Simulation summary

[r2SCAN with HSE06 band edges] BaTi₂O₅ (barium dititanate) (space group Pnma, orthorhombic), Fe at the Ti position, on the 4c site with fractional coordinates (0.27, 0.25, 0.9): (0/+) defect level above the top of the valence band = 1.58 eV, donor ionization energy (0/+) = 2.95 eV, acceptor ionization energy (-/0) = 2.24 eV, (-/0) defect level below the bottom of the conduction band = 2.29 eV, (2-/-) defect level above the top of the valence band = 4.05 eV
[r2SCAN with HSE06 band edges] Al11O15N (space group P1), N on Al's site, site 1a at 0.52 0.24 0.86, in the growth that favours it most (remark: further charges may be stable): formation energy ΔE_f with the Fermi level at the center of the bandgap = 7.76 eV
[r2SCAN] T2-MgAl₂C₂(0001) slab: surface IP = 4.01 eV
[r2SCAN+U+rVV10] MnScCl₆ (space group C2, monoclinic): in-plane hole mass = 3.4 m₀, density-of-states mass m_d* for holes = 2.1 m₀, N_v at 300 K = 7.7e+19 cm⁻³, separation of the two highest valence bands in the VBM spin channel = 0.82 eV, energy separation between the spin-up and spin-down valence-band maxima = 0.90 eV
[r2SCAN+rVV10] InAl₁₁O₁₇ (space group P6₃/mmc, hexagonal), +1% (101̄0) biaxial strain: strain energy per atom = 2.196 meV atom⁻¹, half-trace of the in-plane stress tensor (compression negative) = 3.262 GPa
[r2SCAN] CoP (cobalt monophosphide) (space group Cmc2₁, orthorhombic): average Bader charge of Co = 0.23 e, average Bader charge of P = -0.23 e
[r2SCAN] CaZn2IrO6 (space group C2/c): absolute local spin moment on Ir including SOC = 0.96 Bohr magnetons
[r2SCAN] Ba₃LaO₄ (space group C2/m, monoclinic): elastic stiffness constant C11 = 134 GPa, elastic stiffness constant C12 = 59.0 GPa, elastic stiffness constant C13 = 53.5 GPa, elastic stiffness constant C22 = 146 GPa, elastic stiffness constant C23 = 52.4 GPa, elastic stiffness constant C33 = 143 GPa
[HSE06] Sn₂TaNbSe₄ (space group P6̄m2, hexagonal): calculated fundamental gap including spin–orbit effects = 0.00 eV
[r2SCAN+rVV10] bulk Janus 2H-molybdenum sulfide selenide: E above hull = 6 meV atom⁻¹, E_coh = 4.79 eV per atom, crystallographic density D_x = 5.95 g/cm^3
[r2SCAN] Ti₈CO₃ (space group C2/m, monoclinic): 400–700 nm absorption cross section per volume of a sphere in water in the small-particle limit = 15 μm²/μm³, 700–1350 nm absorption cross section per volume of a sphere in water in the small-particle limit = 4.9 μm²/μm³
[r2SCAN] Mg10Si3O14F4 (space group Pnnm) (remark: without LO-TO splitting): highest Γ-point phonon frequency = 980 cm-1
[r2SCAN + SOC] ordered BaTe₀.₅Se₁.₅ (space group Immm, orthorhombic), electron transport (remark: The undoped crystal's own electrons and holes change the coefficient by 10 μV/K or more up to 10²¹ per cm³ at 300 K, up to 10²¹ at 600 K and up to 10²¹ at 900 K, and the second set's often at heavier doping and lower temperature too. Those values, of which some even have their sign reversed, hang on the overlap, and on giving electrons and holes the same relaxation time. r2SCAN can close a real gap. HSE06 gives these bands no gap): S (600 K, doping 1e+18 cm⁻³) = -1 uV/K, S (600 K, doping 1e+19 cm⁻³) = -1 uV/K, S (600 K, doping 1e+20 cm⁻³) = -1 uV/K, S (600 K, doping 1e+21 cm⁻³) = 2 uV/K
[PBEsol] Sn3As4 (space group P-43m): average electron effective mass = 0.16 m₀
[r2SCAN+rVV10] AgInZrSe3 (space group P21/m): E above hull = 110 meV atom⁻¹, E_coh = 4.21 eV per atom, crystallographic density D_x = 6.13 g/cm^3
[PET-OMAD-S (machine-learned potential)] delafossite AgAlO2 (space group R-3m), at 6 GPa: bulk elastic modulus = 194 GPa